Simulation summary

Compound, Symmetry, Theory, Lowest optical phonon at the zone centre (negative if imaginary) [cm⁻¹]
ScNi2Si, No. 194, PET-OMat-S (machine-learned potential), 88.83
LuRu2RhB2, No. 65, PET-OMat-S (machine-learned potential), 47.55